Formula	Symmetry	Case	Theory	Density ρ [g/cm³]	Cohesive energy [eV atom⁻¹]	D(EF) [per eV per atom]
monoclinic Cu3AlAs2	Cm, No. 8	spin-unpolarized	r²SCAN+rVV10	6.00	3.89	0.168